| formula | symmetry | method | remark | result |
|---|---|---|---|---|
| intermetallic Zr₂NiSn | P2₁/m, monoclinic | r²SCAN | - | conventional cell volume 160.3 Å³; number of atoms in the cell 8 |
| BiIn₂Te₃ (bismuth indium telluride) | Immm, orthorhombic | r²SCAN | - | conventional cell volume 385.6 Å³; number of formula units Z 2; volume per atom 32.13 Å³ |
| PtGe₄ (platinum germanide) | Ccce, orthorhombic | rev-vdW-DF2 | - | unit cell volume 376.2 Å³; number of atoms in the cell 20 |
| L12 AgAu₃ | Pm3̄m, cubic | PET-OMat-S (machine-learned potential) | - | volume of the conventional unit cell 71.51 Å³; number of formula units Z 1 |
| Tl₂NiCl₅ (thallium nickel chloride) | I4mm, tetragonal | HISS | - | cell volume 462.5 Å³; number of atoms in the cell 16 |
| TiO(NO₂)(NO₃) | P1̄, triclinic | r2SCAN+U+rVV10 | - | cell volume 234.0 Å³; number of atoms in the cell 18 |
| CsAgHfF₆ (cesium silver hafnium fluoride) | P312, trigonal | PBEsol | - | volume of the unit cell 195.6 Å³; number of atoms in the cell 9 |
| Ga₂O₃ (gallium oxide) | Ia3̄, cubic | r²SCAN | - | unit cell volume (Z = 16) 795.2 Å³ |
| Co₅PdCu₂O₂ (cobalt palladium copper oxide) | I4/mmm, tetragonal | SevenNet-0 (machine-learned potential) | doubtful: it relaxed to a cell whose proportions differ from the given one's by over 8% | volume of the unit cell (20 atoms) 198.9 Å³ |
| NbAl12 | Im-3 | r²SCAN | - | volume of the conventional unit cell 443.3 Å³; number of formula units Z 2; volume per atom 17.05 Å³ |
| Cs2MnBr4 | I4/mmm | HISS | not the ground state | unit cell volume 524.0 Å³; number of atoms in the cell 14 |
| Ir3Si2 | P-3m1 | PET-OMat-S (machine-learned potential) | - | conventional cell volume (5 atoms) 72.27 Å³; volume per atom 14.45 Å³ |